DFT results

r2SCAN with spin–orbit coupling predicts that holes in CsTmS2 [R-3m] has a S at carrier concentration 1e+18 cm⁻³ and T = 900 K of 740 μV K⁻¹, a S at carrier concentration 1e+19 cm⁻³ and T = 900 K of 542 μV K⁻¹, a S at carrier concentration 1e+20 cm⁻³ and T = 900 K of 348 μV K⁻¹ and a S at carrier concentration 1e+21 cm⁻³ and T = 900 K of 182 μV K⁻¹.

r2SCAN meta-GGA predicts that GaNbF6 [R-3] has a net spin moment of 0.0 Bohr magnetons per atom.

r2SCAN meta-GGA predicts that the GaAs(110)/Y3Si5 interface has an areal energy density of the interface of -0.07 J m-2.

r2SCAN meta-GGA predicts that tetragonal ZnPd2Ti [I4/mmm, #139] has a Ti 3d orbital occupancy per atom of 2.9, a Ti 3d-band center vs. E_F (occupied states) of -2.51 eV, a Pd 4d orbital occupancy per atom of 9.3, a Pd 4d-band center vs. E_F (occupied states) of -4.11 eV, a Zn 3d orbital occupancy per atom of 10 and a Zn 3d-band center vs. E_F (occupied states) of -7.79 eV.

the study of a defect (r2SCAN, against HSE06's band edges) gives an Ag interstitial defect in tetragonal Ti3Sr4O10 [I4/mmm, #139] a ΔE_f of the defect at midgap under optimal growth conditions for its formation of 3.36 eV and a ΔE_f of the interstitial (E_F at mid-gap, μ of the pure element) of 3.36 eV.

r2SCAN meta-GGA predicts that hexagonal SnIrCe [P-62m, #189] has an Ir–Sn nearest-neighbor distance of 2.77 Å and a Ce–Ir nearest-neighbor distance of 3.03 Å.

r2SCAN meta-GGA gives tetragonal CrSr3SbO7 [I4mm, #107] a Néel temperature T_N of 113 K, a MFA critical temperature T_c of 281 K, a Weiss temperature θ_W of -294 K, an energy span of the magnon dispersion of 49 meV and a highest magnon speed of 21 km/s.

r2SCAN+U gives monoclinic NbTi5O12 [C2/m, #12] a maximum ρλ over the transport axes of 47.0 ×10⁻¹⁶ Ω m² and a current spin polarization of 99 %.

r2SCAN with HSE06 band edges predicts that a Sb atom occupying a Ge lattice site in tetragonal CdBeGe2P4 [I-4, #82] (site 2b at 0 0 0.5, in the growth that favours it most) has a defect formation enthalpy with the Fermi energy at midgap of 1.18 eV.

MS2 gives tetragonal In3AuBa [I4mm, #107] (-1% biaxial strain in the (110) plane) a density of states N(E) averaged over approximately E_F ± 0.2 eV of 0.399 states/eV per atom.

r2SCAN+rVV10 gives Mo3Te5Se [R3] a mean atomic volume of 25 Å³/atom.

r2SCAN meta-GGA gives monoclinic AlMn3Zr2 [C2/m, #12] a rigidity modulus of 78.7 GPa, a Young modulus of 182 GPa, a negative ratio of transverse to axial strain of 0.16, a crystal density of 6.11 g/cm3, a bulk modulus of elasticity of 89.0 GPa and a universal elastic anisotropy index of 0.05.

r2SCAN with HSE06 band edges predicts that a F atom occupying a Se lattice site in orthorhombic Cu2SiSeS2 [Imm2, #44] has a PL band width W(300 K) for hole capture by the 0 state of 0.23 eV.

DFT-LDA gives rhombohedral RhCu2I6 [R-3, #148] a mean atomic volume of 27 Å³/atom.

r2SCAN meta-GGA predicts that tetragonal PtMn3 [P-4m2, #115] has a real part of the relative permittivity at 633 nm of 4.7 and an imaginary dielectric function ε_2(633 nm) of 18.

r2SCAN with spin–orbit coupling predicts that electrons in Ga4As3P [P-43m] has a S at carrier concentration 1e+18 cm⁻³ and T = 300 K of -176 μV K⁻¹, a S at carrier concentration 1e+19 cm⁻³ and T = 300 K of -100 μV K⁻¹ and a S at carrier concentration 1e+20 cm⁻³ and T = 300 K of -87 μV K⁻¹.

r2SCAN+rVV10 gives rhombohedral Cr2MnGeTe6 [R3, #146] a ħω_p of 1.82 eV, an rms band velocity at the Fermi level of 3.40 ×10⁵ m/s, a product of resistivity and mean free path of 52.9 ×10⁻¹⁶ Ω m², a lowest Drude plasma frequency of 1.72 eV, a maximum plasma frequency of 2.00 eV and a resistivity × MFP along the best axis of 44.1 ×10⁻¹⁶ Ω m².

r2SCAN with HSE06 band edges predicts that a Sb atom occupying a Sn lattice site in tetragonal ordered MgSn0.5Ge0.5P2 [I-4, #82] has an E(0/+) - E_VBM of 1.57 eV, an E_CBM - E(0/+) of 0.70 eV, an E(−/0) - E_VBM of 1.91 eV and an E_CBM - E(−/0) of 0.37 eV.

r2SCAN meta-GGA gives monoclinic WCaO4 [P2/c, #13] (at 300 K) a third-order anharmonic force in classically sampled thermal configurations as a percent of the harmonic force of 14, a percentage contribution of four-phonon processes to the scattering of heat-carrying phonons of 12 and a wave-like tunneling share of κ_L in percent of 11.

r2SCAN+rVV10 gives orthorhombic Hg3S2 [Fdd2, #43] an electron effective mass m* of 0.67 mₑ.

r2SCAN+U predicts that RbAg4Cu3F12 [Im-3] has a Rb 4p orbital occupancy per atom of 6.0, a Rb 4p-band center vs. E_F (occupied states) of -9.75 eV, an Ag 4d orbital occupancy per atom of 9.8, an Ag 4d-band center vs. E_F (occupied states) of -1.56 eV, a Cu 3d orbital occupancy per atom of 9.1 and a Cu 3d-band center vs. E_F (occupied states) of -4.15 eV.

DD-RSH-CAM gives a N atom occupying a Se lattice site in orthorhombic SnCdAg2Se2S2 [Fmm2, #42] an E(−/0) - E_VBM of 0.67 eV and an E_CBM - E(−/0) of 0.54 eV.

LAK gives C49 ZrSi2 a density of states N(E) averaged over approximately E_F ± 0.2 eV of 0.229 states/eV per atom.

r2SCAN meta-GGA gives hexagonal Ru3Sc3GeAs2 [P-62m, #189] a spectral reflectance R(λ) at 450 nm of 48 %, a spectral reflectance R(λ) at 550 nm of 45 %, a spectral reflectance R(λ) at 633 nm of 49 % and a spectral reflectance R(λ) at 650 nm of 50 %.